Calculations on V2Sn (I4/mmm) (+2% biaxial strain in the (100) plane, other dimensions held) with r2SCAN yield a softest optical mode frequency at q = 0 (negative if unstable) of 164.3 cm^-1.

Calculations on NaBTiO4 (I-4) with HISS yield a softest optical mode frequency at q = 0 (negative if unstable) of 126.1 cm^-1.

With r2SCAN, we obtain for LiCaIrH6 (F-43m) a softest optical mode frequency at q = 0 (negative if unstable) of 150.2 cm^-1, a mean high-frequency relative permittivity of 3.882, a directionally averaged long-wavelength refractive index of 1.970 and a Δn (n_e − n_o) of 0.000.

Calculations on HfZrGe₂O₈ (Cmmm, no. 65) with PET-MAD-S 1.6 (machine-learned potential) yield a softest optical mode frequency at q = 0 (negative if unstable) of 81.92 cm^-1.

With PET-OMAD-S (machine-learned potential), we obtain for Zr₂AlSi₂ (C2/c, no. 15) a softest optical mode frequency at q = 0 (negative if unstable) of 116.3 cm^-1.

Calculations on Rh₄S₃OCl₄ (P3m1, no. 156) with rVV10 yield a softest optical mode frequency at q = 0 (negative if unstable) of 121.6 cm^-1.

With HISS, we obtain for VGeP (P4/nmm, no. 129) a softest optical mode frequency at q = 0 (negative if unstable) of 136.8 cm^-1.

Calculations on NiTaF₆ (Fm3̄m, no. 225) with PET-OMat-S (machine-learned potential) yield a softest optical mode frequency at q = 0 (negative if unstable) of -40.46 cm^-1.

Calculations on Sc₃BiSeTe₅ (Cm, no. 8) (+2% isotropic strain within the (100) plane) with r2SCAN+rVV10 yield a softest optical mode frequency at q = 0 (negative if unstable) of 43.15 cm^-1.

Calculations on MgCdCu4O6 (Pmm2) with PBEsol yield a softest optical mode frequency at q = 0 (negative if unstable) of 75.89 cm^-1.

Calculations on Cd₄Hg₂S₄TeSe (P1, no. 1) (+3% isotropic strain within the (001) plane) with Stillinger-Weber (force field) yield a softest optical mode frequency at q = 0 (negative if unstable) of 62.37 cm^-1.

Calculations on BaPtZnIn (R3m, no. 160) (+1.5% [0001] uniaxial strain) with PBEsol yield a softest optical mode frequency at q = 0 (negative if unstable) of 60.13 cm^-1.

Calculations on AgGeSeS₂ (C2/m, no. 12) with r2SCAN+D3(BJ) yield a softest optical mode frequency at q = 0 (negative if unstable) of 30.73 cm^-1.

With r2SCAN, we obtain for In₂Al₂AsP₃ (R3m, no. 160) a softest optical mode frequency at q = 0 (negative if unstable) of 44.53 cm^-1, an average κ_L at 300 K of 25.70 W/m·K, a κ_lat ⊥ c at 300 K of 31.35 W/m·K and a Tr(κ_L)/3 at 300 K with zero isotopic mass variance of 25.78 W/m·K.

Calculations on Na₂HgSiTe₄ (I4̄2m, no. 121) with HISS yield a softest optical mode frequency at q = 0 (negative if unstable) of 30.81 cm^-1.

With PET-OMAD-S (machine-learned potential), we obtain for NaIrS₂ (P6₃/mmc, no. 194) a softest optical mode frequency at q = 0 (negative if unstable) of 27.39 cm^-1.

With r2SCAN, we obtain for In₂AlGaS₄ (P1, no. 1) a softest optical mode frequency at q = 0 (negative if unstable) of 34.74 cm^-1, a mean high-frequency relative permittivity of 7.753 and a directionally averaged long-wavelength refractive index of 2.784.

Calculations on cubic Y2O3 (Ia-3) with HSE06 yield a softest optical mode frequency at q = 0 (negative if unstable) of 113.2 cm^-1.

With PET-OMat-S (machine-learned potential), we obtain for Ga₅N₃Sb₂ (R3m, no. 160) a softest optical mode frequency at q = 0 (negative if unstable) of -27.74 cm^-1.

Calculations on YCrF₆ (R3̄, no. 148) (-4.5% isotropic strain within the (0001) plane) with PET-OMat-S (machine-learned potential) yield a softest optical mode frequency at q = 0 (negative if unstable) of 73.55 cm^-1.

With r2SCAN, we obtain for Al3N2Sb (I-4m2) a softest optical mode frequency at q = 0 (negative if unstable) of -97.91 cm^-1.

Calculations on NaZnIrH₆ (F4̄3m, no. 216) with PBEsol yield a softest optical mode frequency at q = 0 (negative if unstable) of -119.7 cm^-1, a mean high-frequency relative permittivity of 5.665, a directionally averaged long-wavelength refractive index of 2.380 and a Δn (n_e − n_o) of 0.000.

Calculations on CaMg₅P₄ (P3̄m1, no. 164) with SevenNet-l3i5+D3(BJ) (machine-learned potential) yield a softest optical mode frequency at q = 0 (negative if unstable) of 84.97 cm^-1.

Calculations on HfSe₂ (Pnma, no. 62) with PBEsol yield a softest optical mode frequency at q = 0 (negative if unstable) of 34.41 cm^-1.

With PBEsol, we obtain for Ag₂Zn₂AlGaSe₆ (P1, no. 1) a softest optical mode frequency at q = 0 (negative if unstable) of 34.30 cm^-1.

Calculations on YSc₅WO₁₂ (P1, no. 1) (-1% isotropic strain within the (001) plane) with PBEsol yield a softest optical mode frequency at q = 0 (negative if unstable) of 128.2 cm^-1, a mean high-frequency relative permittivity of 5.162 and a directionally averaged long-wavelength refractive index of 2.272.

In experiments on BeO (P63mc), the size of the birefringence is 0.014 (single crystal). In experiments on BeO (bromellite (wurtzite type), P63mc), the refractive index is 1.719 (at 589 nm). In experiments on BeO (wurtzite, P63mc), the electronic permittivity is 3. With PBEsol, we obtain for BeO (I4/m, no. 87) a softest optical mode frequency at q = 0 (negative if unstable) of 239.6 cm^-1, a mean high-frequency relative permittivity of 2.833, a directionally averaged long-wavelength refractive index of 1.683 and a Δn (n_e − n_o) of 0.013.

With PET-MAD-S 1.6 (machine-learned potential), we obtain for Ti₂WC₂Si (P6̄m2, no. 187) a softest optical mode frequency at q = 0 (negative if unstable) of 61.48 cm^-1.

With EAM (force field), we obtain for PtCu₄ (I4/m, no. 87) a softest optical mode frequency at q = 0 (negative if unstable) of 130.8 cm^-1.

With PET-OMat-S (machine-learned potential), we obtain for NiCu₂Pt (P4/mmm, no. 123) a softest optical mode frequency at q = 0 (negative if unstable) of 131.8 cm^-1.

Calculations on K2CsOBr (P4/mmm) with GAM yield a softest optical mode frequency at q = 0 (negative if unstable) of -35.13 cm^-1.

With r2SCAN, we obtain for B2NP (P-4m2) a softest optical mode frequency at q = 0 (negative if unstable) of 427.9 cm^-1.